r2SCAN with HSE06 band edges run on β-Ga2Se3, Fe substitutional on Ga (FeGa), Wyckoff position 4a (0.03, 0.25, 0.5) finished: unpaired electrons (charge 0) = 5, unpaired electrons (charge -1) = 4
r2SCAN with HSE06 band edges run on 2-MnP4, interstitial H atom (H(i)) finished: unpaired electrons (charge +1) = 0.00, unpaired electrons (charge 0) = 1
r2SCAN with HSE06 band edges run on zinc titanium oxide Zn2TiO4 (P4322), Nb substitutional on Ti (NbTi) (remark: further charges may be stable) finished: unpaired electrons (charge +1) = 0.00, unpaired electrons (charge 0) = 1
r2SCAN with HSE06 band edges run on ordered Ba0.5Ca0.5Ga2O4 (Imm2), La substitutional on Ba (LaBa) (remark: further charges may be stable) finished: unpaired electrons (charge +1) = 0.00, unpaired electrons (charge 0) = 1
r2SCAN+rVV10 with HSE06 band edges run on Ag2CdGeTeSe3 (Cm), Sb substitutional on Ge (SbGe) finished: unpaired electrons (charge +1) = 0.00, unpaired electrons (charge 0) = 1
r2SCAN+rVV10 with HSE06 band edges run on AgIn3P2Se2 (P-4m2), Ni on In's site, site 1d at 0 0 0.5 (remark: further charges may be stable) finished: unpaired electrons (charge -1) = 2
r2SCAN with HSE06 band edges run on monoclinic LaTaO4 (P21/c), O vacancy, site 4e at 0.16 -0.01 0.14 (remark: further charges may be stable) finished: unpaired electrons (charge +2) = 0.00, unpaired electrons (charge +1) = 1, unpaired electrons (charge 0) = 0.00
r2SCAN with HSE06 band edges run on calcium aluminum sulfide CaAl4S7 (Pmn21), vacancy on the Ca sublattice (VCa) (remark: further charges may be stable) finished: unpaired electrons (charge +2) = 0.00, unpaired electrons (charge -1) = 1, unpaired electrons (charge -2) = 0.00
r2SCAN with HSE06 band edges run on lutetium aluminum oxide Lu3AlO6 (Cmc21), F substitutional on O (FO), Wyckoff position 8b at (0.16, 0.02, 0.27) (remark: further charges may be stable) finished: unpaired electrons (charge +1) = 0.00, unpaired electrons (charge 0) = 1
r2SCAN with HSE06 band edges run on CaTiTeO6 (P312), N substitutional on O (NO) finished: unpaired electrons (charge +1) = 2, unpaired electrons (charge 0) = 1, unpaired electrons (charge -1) = 0.00
r2SCAN with HSE06 band edges run on cubic perovskite CsCaF3 (Pm-3m), vacancy on the Cs sublattice (VCs) (remark: further charges may be stable) finished: unpaired electrons (charge 0) = 1, unpaired electrons (charge -1) = 0.00
r2SCAN with HSE06 band edges run on AgZnPO4 (P21/c), Mn substitutional on Zn (MnZn) (remark: further charges may be stable) finished: unpaired electrons (charge +1) = 4, unpaired electrons (charge 0) = 5
r2SCAN+rVV10 with HSE06 band edges run on Cs2RbInP2 (Ibam), Sn on In's site (remark: further charges may be stable) finished: unpaired electrons (charge +1) = 0.00, unpaired electrons (charge 0) = 1
r2SCAN with HSE06 band edges run on strontium tungsten oxide Sr3WO6 (P21/c), vacancy on the O sublattice (VO), 4e (0.39, 0.05, 0.28) (remark: further charges may be stable; From another starting structure this defect rearranged the whole cell, so a lower form exists, its energies are upper limits, and its levels may be wrong) finished: unpaired electrons (charge +2) = 0.00, unpaired electrons (charge +1) = 1
r2SCAN+rVV10 with HSE06 band edges run on SiS2 (P21/c), P substitutional on Si (PSi) finished: unpaired electrons (charge +1) = 0.00, unpaired electrons (charge 0) = 1, unpaired electrons (charge -1) = 0.00
r2SCAN with HSE06 band edges run on yttrium cobalt oxide YCo3O6 (C2/m), interstitial H atom (H(i)) finished: unpaired electrons (charge +1) = 0.00, unpaired electrons (charge 0) = 1, unpaired electrons (charge -1) = 0.00